In2Zn2O5 in R3m was studied in r²SCAN, where its distance to the next valence band equals 0.00 eV.
PtSn3S8 in P-3m1 was studied in r²SCAN+D3(BJ)-ATM+SOC, where its mean electron mass equals 1.35 m_e.